Calculated properties

Ta$_{3}$B$_{2}$C in Cmmm, no. 65 by r2SCAN meta-GGA (remark: the crystal is unstable) -> energy liberated by reaction with solid Al 0.28 eV per Al atom